Computed values

When conduction electrons in rhombohedral CdAl$_{4}$Sb$_{4}$S (R3m) is calculated with r2SCAN + spin-orbit coupling (remark: The undoped crystal's own electrons and holes change the coefficient by 10 μV/K or more up to 10¹⁸ per cm³ at 900 K, and the second set's often at heavier doping and lower temperature too. Those values hang on the gap, and on giving electrons and holes the same relaxation time. r2SCAN usually makes a gap too narrow. HSE06 gives these bands a gap of 1.14 eV), the absolute Seebeck coefficient S(T = 600 K) at doping level N = 1e+18 cm⁻³ is -381 uV/K, the absolute Seebeck coefficient S(T = 600 K) at doping level N = 1e+19 cm⁻³ is -195 uV/K and the absolute Seebeck coefficient S(T = 600 K) at doping level N = 1e+20 cm⁻³ is -70 uV/K.

When conduction electrons in rhombohedral Sr$_{7}$Sn(BO$_{3}$)$_{6}$ (R$\bar{3}$) is calculated with r2SCAN + spin-orbit coupling, the absolute Seebeck coefficient S(T = 600 K) at doping level N = 1e+18 cm⁻³ is -528 uV/K, the absolute Seebeck coefficient S(T = 600 K) at doping level N = 1e+19 cm⁻³ is -331 uV/K, the absolute Seebeck coefficient S(T = 600 K) at doping level N = 1e+20 cm⁻³ is -150 uV/K and the absolute Seebeck coefficient S(T = 600 K) at doping level N = 1e+21 cm⁻³ is -29 uV/K.

When conduction electrons in cubic Rb$_{2}$KInF$_{6}$ is calculated with HSE06 + spin-orbit coupling, the absolute Seebeck coefficient S(T = 600 K) at doping level N = 1e+18 cm⁻³ is -504 uV/K, the absolute Seebeck coefficient S(T = 600 K) at doping level N = 1e+19 cm⁻³ is -308 uV/K and the absolute Seebeck coefficient S(T = 600 K) at doping level N = 1e+20 cm⁻³ is -132 uV/K.

When hole carriers in orthorhombic Ca$_{3}$Ga$_{5}$ (Cmcm) is calculated with r2SCAN + spin-orbit coupling (remark: The undoped crystal's own electrons and holes change the coefficient by 10 μV/K or more up to 10²¹ per cm³ at 300 K, up to 10²¹ at 600 K and up to 10²¹ at 900 K, and the second set's often at heavier doping and lower temperature too. Those values hang on the overlap, and on giving electrons and holes the same relaxation time. r2SCAN can close a real gap. HSE06 gives these bands no gap), the absolute Seebeck coefficient S(T = 600 K) at doping level N = 1e+18 cm⁻³ is 12 uV/K, the absolute Seebeck coefficient S(T = 600 K) at doping level N = 1e+19 cm⁻³ is 12 uV/K, the absolute Seebeck coefficient S(T = 600 K) at doping level N = 1e+20 cm⁻³ is 12 uV/K and the absolute Seebeck coefficient S(T = 600 K) at doping level N = 1e+21 cm⁻³ is 10 uV/K.

When hole carriers in orthorhombic TeSO$_{4}$ (Ima2) is calculated with HSE06 + spin-orbit coupling, the absolute Seebeck coefficient S(T = 600 K) at doping level N = 1e+18 cm⁻³ is 781 uV/K, the absolute Seebeck coefficient S(T = 600 K) at doping level N = 1e+19 cm⁻³ is 582 uV/K, the absolute Seebeck coefficient S(T = 600 K) at doping level N = 1e+20 cm⁻³ is 384 uV/K and the absolute Seebeck coefficient S(T = 600 K) at doping level N = 1e+21 cm⁻³ is 185 uV/K.

We ran r2SCAN + spin-orbit coupling on hole carriers in rhombohedral As$_{2}$Te$_{2}$S (R$\bar{3}$m) (remark: The undoped crystal's own electrons and holes change the coefficient by 10 μV/K or more up to 10¹⁸ per cm³ at 600 K and up to 10¹⁹ at 900 K, and the second set's often at heavier doping and lower temperature too. Those values hang on the gap, and on giving electrons and holes the same relaxation time. r2SCAN usually makes a gap too narrow. HSE06 gives these bands a gap of 0.81 eV) and found that its absolute Seebeck coefficient S(T = 600 K) at doping level N = 1e+18 cm⁻³ is 622 uV/K, its absolute Seebeck coefficient S(T = 600 K) at doping level N = 1e+19 cm⁻³ is 475 uV/K, its absolute Seebeck coefficient S(T = 600 K) at doping level N = 1e+20 cm⁻³ is 282 uV/K and its absolute Seebeck coefficient S(T = 600 K) at doping level N = 1e+21 cm⁻³ is 119 uV/K.

When hole carriers in monoclinic Sr$_{2}$VN$_{3}$ (C2/c) is calculated with HSE06 + spin-orbit coupling, the absolute Seebeck coefficient S(T = 600 K) at doping level N = 1e+18 cm⁻³ is 691 uV/K, the absolute Seebeck coefficient S(T = 600 K) at doping level N = 1e+19 cm⁻³ is 492 uV/K, the absolute Seebeck coefficient S(T = 600 K) at doping level N = 1e+20 cm⁻³ is 295 uV/K and the absolute Seebeck coefficient S(T = 600 K) at doping level N = 1e+21 cm⁻³ is 113 uV/K.

We ran r2SCAN + spin-orbit coupling on conduction electrons in cubic Rb$_{2}$B$_{12}$H$_{12}$ (Fm$\bar{3}$) and found that its absolute Seebeck coefficient S(T = 600 K) at doping level N = 1e+18 cm⁻³ is -509 uV/K, its absolute Seebeck coefficient S(T = 600 K) at doping level N = 1e+19 cm⁻³ is -313 uV/K and its absolute Seebeck coefficient S(T = 600 K) at doping level N = 1e+20 cm⁻³ is -135 uV/K.

We ran r2SCAN + spin-orbit coupling on holes in LiSi2N3 (Cmc21) and found that its absolute Seebeck coefficient S(T = 600 K) at doping level N = 1e+18 cm⁻³ is 767 uV/K, its absolute Seebeck coefficient S(T = 600 K) at doping level N = 1e+19 cm⁻³ is 568 uV/K, its absolute Seebeck coefficient S(T = 600 K) at doping level N = 1e+20 cm⁻³ is 370 uV/K and its absolute Seebeck coefficient S(T = 600 K) at doping level N = 1e+21 cm⁻³ is 177 uV/K.

When hole carriers in orthorhombic AgBiSCl$_{2}$ (Cmcm) is calculated with r2SCAN + spin-orbit coupling (remark: The undoped crystal's own electrons and holes change the coefficient by 10 μV/K or more up to 10¹⁹ per cm³ at 900 K, and the second set's often at heavier doping and lower temperature too. Those values hang on the gap, and on giving electrons and holes the same relaxation time. r2SCAN usually makes a gap too narrow. HSE06 gives these bands a gap of 1.55 eV), the absolute Seebeck coefficient S(T = 600 K) at doping level N = 1e+18 cm⁻³ is 702 uV/K, the absolute Seebeck coefficient S(T = 600 K) at doping level N = 1e+19 cm⁻³ is 505 uV/K, the absolute Seebeck coefficient S(T = 600 K) at doping level N = 1e+20 cm⁻³ is 313 uV/K and the absolute Seebeck coefficient S(T = 600 K) at doping level N = 1e+21 cm⁻³ is 142 uV/K.

When hole carriers in Sr-åkermanite (Sr$_{2}$MgSi$_{2}$O$_{7}$) is calculated with HSE06 + spin-orbit coupling, the absolute Seebeck coefficient S(T = 600 K) at doping level N = 1e+18 cm⁻³ is 818 uV/K, the absolute Seebeck coefficient S(T = 600 K) at doping level N = 1e+19 cm⁻³ is 620 uV/K, the absolute Seebeck coefficient S(T = 600 K) at doping level N = 1e+20 cm⁻³ is 422 uV/K and the absolute Seebeck coefficient S(T = 600 K) at doping level N = 1e+21 cm⁻³ is 223 uV/K.

When electrons in Se2S (C2) is calculated with HSE06 + spin-orbit coupling, the absolute Seebeck coefficient S(T = 600 K) at doping level N = 1e+18 cm⁻³ is -616 uV/K, the absolute Seebeck coefficient S(T = 600 K) at doping level N = 1e+19 cm⁻³ is -419 uV/K, the absolute Seebeck coefficient S(T = 600 K) at doping level N = 1e+20 cm⁻³ is -235 uV/K and the absolute Seebeck coefficient S(T = 600 K) at doping level N = 1e+21 cm⁻³ is -114 uV/K.

We ran HSE06 + spin-orbit coupling on conduction electrons in monoclinic Ba$_{2}$Bi$_{2}$O$_{2}$Se$_{3}$ (C2/m) and found that its absolute Seebeck coefficient S(T = 600 K) at doping level N = 1e+18 cm⁻³ is -628 uV/K, its absolute Seebeck coefficient S(T = 600 K) at doping level N = 1e+19 cm⁻³ is -430 uV/K, its absolute Seebeck coefficient S(T = 600 K) at doping level N = 1e+20 cm⁻³ is -232 uV/K and its absolute Seebeck coefficient S(T = 600 K) at doping level N = 1e+21 cm⁻³ is -43 uV/K.

When holes in high-pressure clinoenstatite (MgSiO3) (C2/c) is calculated with r2SCAN + spin-orbit coupling, the absolute Seebeck coefficient S(T = 600 K) at doping level N = 1e+18 cm⁻³ is 785 uV/K, the absolute Seebeck coefficient S(T = 600 K) at doping level N = 1e+19 cm⁻³ is 587 uV/K, the absolute Seebeck coefficient S(T = 600 K) at doping level N = 1e+20 cm⁻³ is 389 uV/K and the absolute Seebeck coefficient S(T = 600 K) at doping level N = 1e+21 cm⁻³ is 193 uV/K.

We ran r2SCAN + spin-orbit coupling on hole carriers in monoclinic ordered Ba$_{0.5}$Sr$_{0.25}$Ca$_{0.25}$Te (P2/m) and found that its absolute Seebeck coefficient S(T = 600 K) at doping level N = 1e+18 cm⁻³ is 562 uV/K, its absolute Seebeck coefficient S(T = 600 K) at doping level N = 1e+19 cm⁻³ is 366 uV/K, its absolute Seebeck coefficient S(T = 600 K) at doping level N = 1e+20 cm⁻³ is 183 uV/K and its absolute Seebeck coefficient S(T = 600 K) at doping level N = 1e+21 cm⁻³ is 60 uV/K.

We ran r2SCAN + spin-orbit coupling on holes in WO3 (P212121) and found that its absolute Seebeck coefficient S(T = 600 K) at doping level N = 1e+18 cm⁻³ is 800 uV/K, its absolute Seebeck coefficient S(T = 600 K) at doping level N = 1e+19 cm⁻³ is 602 uV/K, its absolute Seebeck coefficient S(T = 600 K) at doping level N = 1e+20 cm⁻³ is 404 uV/K and its absolute Seebeck coefficient S(T = 600 K) at doping level N = 1e+21 cm⁻³ is 215 uV/K.